Crystal, Symmetry, Theory, Electron DOS mass mde [m_0], Effective density of states at the conduction band edge at 300 K [cm^-3], Energy distance to the next-lowest conduction band with the same spin orientation [eV], mh* [m_0], DOS effective mass m*_DOS (holes) [m_0], Hole effective density of states (Nv) at 300 K [cm^-3]
monoclinic K3Sc2NpS6, C2/m, r2SCAN meta-GGA, 1.4, 4.2e+19, 0.04, 15, 10, 8e+20